Y12Ni6Au (space group Im-3) | r²SCAN | m(Y) 0.05 μ_B | m(Ni) 0.07 μ_B | m(Au) 0.09 μ_B
ordered Ga0.25Al0.75N (space group Cm) | r²SCAN | elastic modulus c46 -6.7 GPa
C17H17FO2 (space group P-1) | r²SCAN+rVV10 | G 7.3 GPa | modulus of elasticity in tension 18.6 GPa | Poisson's ratio ν 0.27 | density ρ 1.41 g cm⁻³ | bulk modulus under hydrostatic loading 12.3 GPa | universal elastic anisotropy index 1.1
BaCuInF7 (space group C2/c) | r²SCAN+U | energy above hull (E_hull) 9 meV per atom | density ρ 5.25 g cm⁻³
Mg2Zn3Se3TeS (space group Cm) | PET-OMat-S (machine-learned potential) | volume per atom 25.3 Å^3/atom
cubic Pt (100) grown on TaN (10-10) (P-6m2), fit 2 | r²SCAN+rVV10 | interfacial work of separation 2.75 J/m^2 | minimum distance across the interface d_min 2.04 Å | junction contact potential 0.421 eV
Mn2Fe3Pt2Ni (space group Pmm2), P = 9 GPa | HSE (remark: not the ground state; doubtful: it relaxed to a cell whose proportions differ from the given one's by over 8%) | calculated VBM–CBM gap 0.00 eV
Al4C2SeS (space group I-4) | r²SCAN | powder d_eff 8.85 pm/V | max. d_SHG (all polarizations parallel) 12.1 pm/V | nonlinear optical Miller delta δ_M 0.059 pm/V
Hf4Pd (space group I4/mmm) | r²SCAN | K_0 117 GPa
Cs2LiAuF6 (space group I4/mmm) | GGA-PBEsol | ε(0) 12.1
Y2ScN3 (space group P-3m1) | r²SCAN | square root of the per-axis mean-square displacement (MSD) of Y at 298 K 0.056 Å | square root of the per-axis mean-square displacement (MSD) of Sc at 298 K 0.069 Å | square root of the per-axis mean-square displacement (MSD) of N at 298 K 0.068 Å
Ni8Al (space group I4/mmm) | r²SCAN | ρλ along the worst axis 8.15 ×10⁻¹⁶ Ω m² | spin polarisation of the current 51 %
Sb5O7I (space group P21/c) | HSE06+D3 | formation energy from the elements -1.21 eV per atom
SnGe2Te3 (space group Immm) | HSE | calculated VBM–CBM gap 0.25 eV
Sc2Au3P4 (space group P-1) | r²SCAN+rVV10 | density ρ 7.61 g cm⁻³ | energy above the convex hull of competing phases 98 meV per atom | cohesive energy 4.50 eV per atom | density of states at the Fermi level 0.16 per eV per atom
chalcopyrite zinc tin diphosphide, gap: HSE06, wavelength: 589, thickness: 500 | r²SCAN+rVV10 with independent particles and HSE06's gap, at long wavelengths | n(0) (IPA) 3.15 | zero-frequency birefringence at the independent-particle level 0.022